DFT results

DFT (r2SCAN) gives BaPb2F6 (Immm) a total magnetic moment per atom of 0.00 μ_B/atom.
r2SCAN+U+rVV10 predicts that Cs2LiMoCl6 (R-3) has an enthalpy of formation of -1.88 eV per atom.
r2SCAN+U+rVV10 predicts that Rb3Ni2MnCl9 (P4/mmm) has an enthalpy of formation of -1.66 eV per atom.
an independent-particle absorption spectrum (r2SCAN, shifted to HSE06's gap) predicts that Mg3MoO6 (R3) (gap: HSE06, wavelength: 589, thickness: 500) has a computed absorption onset relative to the band gap of 0.17 eV, a spread in the absorption edge across light polarizations of 0.02 eV, an α at λ = 589 nm of 0.00 per μm, a maximum theoretical power conversion efficiency (PCE) of a solar absorber layer 500 nm thick of 0.1 %, an index of refraction n for 589 nm light of 2.21 and a Δn(589 nm) of 0.036.
DFT (LDA) predicts that cubic CeO2 has a harmonic mean of the directional hole effective masses of 1.372 m0.
DFT (r2SCAN) predicts that Na2PbTiO4 (P4/nmm) has an enthalpy of formation of -2.22 eV per atom.
DFT-PBEsol gives D022 VAl3 (I4/mmm) (+3% uniaxial strain along [110]) an atomic volume of 14.7 Å³/atom.
r2SCAN+rVV10 predicts that NaAlBr4 (Cmcm) (remark: without LO-TO splitting) has a top zone-centre optical mode of 412 cm⁻¹.